CB electrons in Hg4TeSeS2 (space group I-42m, tetragonal) was studied in r2SCAN + SOC (remark: The undoped crystal's own electrons and holes change the coefficient by 10 μV/K or more up to 10¹⁸ per cm³ at 300 K, up to 10¹⁹ at 600 K and up to 10¹⁹ at 900 K, and the second set's often at heavier doping and lower temperature too. Those values hang on the gap, and on giving electrons and holes the same relaxation time. r2SCAN usually makes a gap too narrow), where its Seebeck coefficient at 300 K (doping 1e+18 per cm³) equals -74 μV/K, its Seebeck coefficient at 300 K (doping 1e+19 per cm³) equals -72 μV/K and its Seebeck coefficient at 300 K (doping 1e+20 per cm³) equals -23 μV/K. Electrons in the conduction band of rhombohedral Mg$_2$ScNbO$_6$ (space group R3) was studied in r2SCAN + SOC, where its Seebeck coefficient at 300 K (doping 1e+18 per cm³) equals -771 μV/K, its Seebeck coefficient at 300 K (doping 1e+19 per cm³) equals -572 μV/K, its Seebeck coefficient at 300 K (doping 1e+20 per cm³) equals -375 μV/K and its Seebeck coefficient at 300 K (doping 1e+21 per cm³) equals -188 μV/K.